Calculated properties

Formula & Space group & Case & Functional & net spin magnetisation per cell [Bohr magnetons] & Highest spin moment of any atom [Bohr magnetons] \\
\hline
MgMnC2O6 & R-3, rhombohedral & point defect Fe_Mn, sublattice concentration 1/4 & DFT-PBEsol & 19 & 4.335 \\